Calculations on CoRuCu16 (C2/m) with PBEsol (remark: another spin order may be lower) yield a net moment of 1.53 μB/formula unit. Calculations on CdNi2Br6 (P-31m) with HSE06 (remark: another spin order may be lower) yield a net moment of 4.00 μB/formula unit. Calculations on NiFe (Pmmn) with PBE yield a net moment of 3.16 μB/formula unit. With r2SCAN, we obtain for Sc2Co2In (P4/mbm) (remark: the magnetic order is undecided) a net moment of 1.87 μB/formula unit. With r2SCAN, we obtain for Co3Cu5 (P4/mmm) (remark: the magnetic order is undecided) a net moment of 5.35 μB/formula unit. Calculations on TiW2NbCo8 (R3m) with r2SCAN (remark: another spin order may be lower) yield a net moment of 13.01 μB/formula unit. Calculations on Au3PbGe (P4mm) with PBE yield a net moment of 0.00 μB/formula unit. Calculations on K6Cu3MnTa2Se4S8 (Fddd) with r2SCAN (remark: the magnetic order is undecided) yield a net moment of 2.00 μB/formula unit. With r2SCAN+rVV10, we obtain for MnCrS4 (P2/m) a net moment of 5.08 μB/formula unit. Calculations on VFe2Cd (Fm-3m) with PBEsol (remark: doubtful; another spin order may be lower) yield a net moment of 1.11 μB/formula unit. With r2SCAN, we obtain for Cu8P (I4/mmm) a net moment of 0.00 μB/formula unit. With PBE, we obtain for PbFeO2F (P4mm) a net moment of 0.00 μB/formula unit. Calculations on Zr3N4 (C2/m) with r2SCAN yield a net moment of 0.00 μB/formula unit. Calculations on VFe2Sn (Ama2) with PBE (remark: another spin order may be lower) yield a net moment of 3.82 μB/formula unit. Calculations on Fe2In (P-3m1) with revTPSS (remark: another spin order may be lower) yield a net moment of 4.94 μB/formula unit. Calculations on Pd9Ge2Te6 (Cm) with r2SCAN yield a net moment of 0.00 μB/formula unit. With r2SCAN, we obtain for Nb9O21(AsO4) (C2) a net moment of 0.00 μB/formula unit. Calculations on Cu2AlBSe4 (I-4) with r2SCANh yield a net moment of 0.00 μB/formula unit. Calculations on Ti8MnGa2 (Immm) with r2SCAN yield a net moment of 0.00 μB/formula unit. With r2SCAN+U, we obtain for Sr7GdMn8Se8O48 (P1) (remark: the magnetic order is undecided) a net moment of 14.00 μB/formula unit. Calculations on ZrTi2 (P6/mmm) with r2SCAN yield a net moment of 0.00 μB/formula unit. With LDA+U, we obtain for B2 DyCd (remark: other calculations of this phase find no net moment) a net moment of 4.81 μB/formula unit. Calculations on B2 LuIr with optB86b-vdW yield a net moment of 0.00 μB/formula unit. With r2SCAN, we obtain for ScHfPt2In (P4_2/mnm) a net moment of 0.00 μB/formula unit. With r2SCAN+rVV10, we obtain for Ba4P2O (Cmce) a net moment of 0.00 μB/formula unit. Calculations on Pt2SeS (P-4m2) with r2SCAN yield a net moment of 0.00 μB/formula unit. With r2SCAN, we obtain for Li8Hg3S7 (C2/m) a net moment of 0.00 μB/formula unit. With PBEsol+U, we obtain for DyAuPd4 (F-43m) (remark: another spin order may be lower) a net moment of 4.77 μB/formula unit. With r2SCAN, we obtain for Pt2NiZn (I4/mmm) a net moment of 1.38 μB/formula unit. With r2SCAN+U+rVV10, we obtain for Mn2VI6 (C2/m) a net moment of 0.00 μB/formula unit. With r2SCAN, we obtain for Mn3Co4Si (I4/mmm) a net moment of 13.00 μB/formula unit. With r2SCAN+rVV10, we obtain for Pb3Bi2Po2S4 (R-3m) a net moment of 0.00 μB/formula unit.